First-principles data

Crystal & Space group & System & Functional & Remark & Result \\
\hline
(11$\bar{2}$0) LiNbO3-type NiTiO$_{3}$ surface & - & O-terminated, with O and O beneath & r2SCAN+U & - & specific surface energy 1.6 J m-2 \\
PdZr3S6 & R-3 & - & DFT (r2SCAN) & - & elastic stiffness constant C$_{11}$ 138 GPa; elastic stiffness constant C$_{12}$ 32.8 GPa; elastic stiffness constant C$_{13}$ 32.0 GPa; elastic stiffness constant C$_{33}$ 89.7 GPa; elastic stiffness constant C$_{44}$ 10.4 GPa; elastic stiffness constant C$_{14}$ 0.5 GPa \\
monoclinic Ge1 Mg1 O4 Zn1 & Cm & - & DFT-PBEsol & - & photon energy at which the absorption coefficient reaches 10 μm⁻¹ 3.880 eV; spectral reflectance at 589 nm 12.60 %; refractive index n (λ = 589 nm) 2.099; imaginary refractive index (589 nm) 0.059; refractive index n (λ = 193 nm) 2.248; imaginary refractive index (193 nm) 0.568 \\
monoclinic Li4 O5 Se1 & C2/c & - & DFT (r2SCAN) & - & calculated smallest direct gap 3.59 eV \\
orthorhombic scandium cobalt silicide (ScCoSi) & Pnma & - & DFT (r2SCAN) & - & main component V$_{zz}$ of the EFG tensor at Sc -2.29 ×10²¹ V/m²; EFG asymmetry parameter η at the Sc site 0.59; Sc NQCC (absolute value) 12.2 MHz; highest NQR transition frequency for Sc 2.51 MHz; main component V$_{zz}$ of the EFG tensor at Co -5.22 ×10²¹ V/m²; EFG asymmetry parameter η at the Co site 0.75 \\
tetragonal Ba1 Cs2 O4 & I$\bar{4}$2d & - & DFT (r2SCAN) & - & average electron effective mass 2.40 m_e \\
Fe₂Ge₂U & I4/mmm, tetragonal & +2% uniaxial strain parallel to [001] & SevenNet-0 (machine-learned potential) & - & cell volume per atom 16 Å^3/atom \\
orthorhombic VFe$_{4}$Rh intermetallic & Cmmm & - & DFT (r2SCAN) & - & elastic stiffness constant C$_{44}$ 115 GPa; elastic stiffness constant C$_{55}$ 61.1 GPa; elastic stiffness constant C$_{66}$ 120 GPa \\
orthorhombic Zr$_{2}$TiIr$_{3}$ intermetallic & Immm & - & DFT (r2SCAN) & - & ω$_{p}$ 3.79 eV; square root of the mean-square Fermi velocity 5.53 ×10⁵ m/s; ρ·λ 19.5 ×10⁻¹⁶ Ω m²; smallest intraband plasma frequency 2.55 eV; largest principal plasma frequency 4.45 eV; ρλ product along the best axis 14.7 ×10⁻¹⁶ Ω m² \\
amorphous C:H (22 at.% H, mass density 1.854 g cm⁻³) & - & - & r2SCAN+rVV10 & a learned potential made the glass; this method failed its lab check; its conductivities tend to be low & thermal conductivity (Allen-Feldman, 300 K) 1.17 W m-1 K-1; thermal diffusivity (300 K) 0.726 mm²/s \\
rhombohedral barium mercury gallium chloride (BaHgGa$_{2}$Cl$_{8}$) & R$\bar{3}$ & - & r2SCAN+rVV10 & - & ab-plane hole mass 6.3 m_e \\
rhombohedral platinum telluride (Pt$_{2}$Te$_{3}$) & R$\bar{3}$m & - & DFT (r2SCAN) & - & Drude plasma frequency in the a direction 3.7 eV; Drude plasma energy ħω_p in the c direction 2.0 eV \\